{"compound": "K2CdFeCl6", "space_group": "P-1", "method": "r²SCAN+U+rVV10", "magnetic moment [μB per formula unit]": 0.00}
{"compound": "Fe5Ni2", "space_group": "I4/mmm", "method": "r²SCAN", "remark": "the magnetic order is undecided", "total moment μ_tot [μB per formula unit]": 15.10}
{"compound": "Fe3Mn2Ni", "space_group": "P4/mmm", "method": "WC", "remark": "another spin order may be lower", "total spin moment [μB/formula unit]": 8.81}
{"compound": "Y7FeBr12", "space_group": "P-1", "method": "r²SCAN+rVV10", "net moment [μB/formula unit]": 1.0}